Simulation summary

PET-OMAD-S (machine-learned potential) predicts that Al$_{4}$SbPS$_{3}$ [P$\bar{6}$m2, #187] has a unit cell volume of 183.5 Å³ and a number of formula units Z of 1.

r2SCAN+SOC gives TiW5PtAl [Pmm2] a unit cell volume of 124.4 Å³, a number of formula units Z of 1 and a volume per atom of 15.55 Å³.

r2SCAN gives MoRhCo2 [P3m1] a unit cell volume (4 atoms) of 51.83 Å³.

r2SCAN predicts that Sm$_{2}$Pt$_{2}$Hg [P4/mbm, #127] has a unit cell volume (10 atoms) of 228.2 Å³.

PBEsol predicts that CuAu-type InGaAs$_{2}$ has a unit cell volume of 101.6 Å³ and a number of formula units Z of 1.

PBE predicts that TiNbGeSi3 [C222] has a unit cell volume (24 atoms) of 360.2 Å³.

PBEsol predicts that NbNiCo$_{2}$ [P4/mmm, #123] has a unit cell volume of 46.56 Å³ and a number of atoms in the cell of 4.

PBEsol gives KAlSbH [R3m] a unit cell volume (hexagonal axes, 12 atoms) of 306.0 Å³.

SevenNet-l3i5 (machine-learned potential) gives BaSrW2O8 [I-4] a unit cell volume of 396.9 Å³ and a number of formula units Z of 2.

r2SCAN predicts that Cd$_{2}$Au$_{2}$O$_{7}$ [Imma, #74] has a unit cell volume (44 atoms) of 532.8 Å³ and a volume per atom of 12.11 Å³.

PET-OMat-S (machine-learned potential) gives Cu2Sn3 [P63/mmc] a unit cell volume of 211.7 Å³ and a number of atoms in the cell of 10.

PBEsol predicts that HfZrS$_{4}$ [P$\bar{4}$m2, #115] has a unit cell volume of 119.2 Å³, a number of formula units Z of 1 and a volume per atom of 19.87 Å³.

r2SCAN+rVV10 gives As$_{4}$S$_{3}$Te$_{3}$ [C2/m, #12] a unit cell volume of 498.9 Å³, a number of atoms in the cell of 20 and a volume per atom of 24.95 Å³.

PBE+D3(BJ) predicts that MgSn$_{2}$O$_{3}$ [Cmc2$_{1}$, #36] has a unit cell volume of 406.0 Å³ and a number of formula units Z of 4.

r2SCAN gives zinc-blende gallium antimonide [F$\bar{4}$3m, #216] a unit cell volume (8 atoms) of 230.7 Å³.

GFN1-xTB (tight binding) gives TiMoS$_{3}$Se [P3m1, #156] (remark: doubtful: it relaxed to a cell whose proportions differ from the given one's by over 8%) a unit cell volume of 108.7 Å³ and a number of atoms in the cell of 6.

r2SCAN predicts that scandium tungstate [R3, #146] has a unit cell volume (hexagonal axes, 51 atoms) of 1024 Å³ and a volume per atom of 20.07 Å³.

PBEsol gives RuCoAl [Cmcm] a unit cell volume (Z = 4) of 150.2 Å³ and a volume per atom of 12.52 Å³.

r2SCAN gives MnPd$_{3}$Zn [Cmcm, #63] a unit cell volume of 289.8 Å³ and a number of atoms in the cell of 20.

N12 predicts that La$_{2}$Rh$_{4}$PdBi$_{3}$ [P$\bar{4}$m2, #115] has a unit cell volume of 216.5 Å³ and a number of atoms in the cell of 10.

r2SCAN predicts that InAl$_{2}$P$_{2}$As [Imm2, #44] has a unit cell volume (12 atoms) of 275.1 Å³.

WC gives YAgCuSn [F$\bar{4}$3m, #216] a unit cell volume (Z = 4) of 306.9 Å³ and a volume per atom of 19.18 Å³.

revTPSS predicts that galena (lead sulfide) has a unit cell volume (8 atoms) of 210.8 Å³.

r2SCAN gives BiGaO$_{3}$ [R3c, #161] a unit cell volume (hexagonal axes) of 364.5 Å³, a number of atoms in the cell of 30 and a volume per atom of 12.15 Å³.